CS2 in Pbcn
functional: r2SCAN+rVV10
calculated smallest direct gap: 3.114 eV